Calculated properties

BiGaF6 (R-3), +1% biaxial strain parallel to (11-20)
functional: PBE0+SOC
lowest optical phonon at the zone centre (negative if imaginary): 67.67 cm⁻¹

YMgIr4 (F-43m)
functional: DFT-r2SCAN
energy of formation: -0.59 eV/atom

NaInS2 (R3m)
functional: PET-MAD-S 1.6 (machine-learned potential)
lowest optical phonon at the zone centre (negative if imaginary): 108.0 cm⁻¹

Fe5GaAl4 (P4/mmm)
functional: DFT-r2SCAN
energy of formation: -0.22 eV/atom

Sc2NiRu5B2 (P4/mbm)
functional: DFT-r2SCAN
colour CIELAB (L*): 80
colour CIELAB (a*): 5
colour CIELAB (b*): 7
colour CIELAB (C*): 8

CoNiP (F-43m)
functional: DFT-r2SCAN
unscreened plasma energy of free electrons: 4.74 eV
plasmonic quality −ε1/ε2 at 633 nm: 0.27
sunlight absorbed by an opaque piece: 41 %
daylight through a 10 nm film: 30 %
mean interband ε2 from 800 to 2500 nm: 31

CrNiRuGa (F-43m)
functional: r2SCAN+SOC
orbital moments (spins along a, Cr): -0.011 μB
orbital moments (spins along a, Ni): 0.027 μB
orbital moments (spins along a, Ru): 0.023 μB

Ni2RhO6 (P4_2/mnm)
functional: DFT-r2SCAN
shear modulus: 92 GPa
Young's modulus: 244 GPa

CsHoS2 (R-3m), conduction electrons
functional: r2SCAN+SOC
highest power factor over relaxation time (300 K): 11 ×10¹⁰ W/(m K² s)
highest power factor over relaxation time (600 K): 31 ×10¹⁰ W/(m K² s)
highest power factor over relaxation time (900 K): 55 ×10¹⁰ W/(m K² s)

VFeGa, (110)-oriented film, film thickness ~10 Å
functional: DFT-r2SCAN
density of states within about 0.2 eV of the Fermi level: 0.852 states/eV per atom

HfSe2/MoSe2 heterobilayer
functional: r2SCAN+rVV10
binding energy: 15.45 meV/Å²
spacing: 3.529 Å
interface dipole: 0.037 eV

CaMoSbO6 (C2/c), T/K = 300
functional: r2SCAN+U
lattice thermal conductivity (a): 3.8 W/(m K)
lattice thermal conductivity (b): 3.8 W/(m K)
lattice thermal conductivity (c): 2.2 W/(m K)

LaCuSi (P6_3/mmc)
functional: DFT-r2SCAN
electron phonon coupling lambda: 0.23
three lowest branches share of lambda: 26 %
superconducting temperature: 0.00 K
superconducting temperature anisotropic: 0.00 K
Sommerfeld coefficient with phonon enhancement: 2.5 mJ/(K² mol of formula units)
states of both spins at Fermi level: 0.28 per eV per atom

Y2Cu4ZnGe3 (P-4m2)
functional: DFT-r2SCAN
width of hyperbolic range: 0.00 eV
mean interband ε2 from 800 to 2500 nm: 32

BiGeF5 (P1), hole carriers
functional: HSE06+SOC
Seebeck coefficient at 300 K (doping 1e+18 per cm³): 674 μV/K
Seebeck coefficient at 300 K (doping 1e+19 per cm³): 476 μV/K
Seebeck coefficient at 300 K (doping 1e+20 per cm³): 282 μV/K
Seebeck coefficient at 300 K (doping 1e+21 per cm³): 119 μV/K

Al4P3N (P-43m)
functional: GFN1-xTB (tight binding)
volume: 19.2 Å³/atom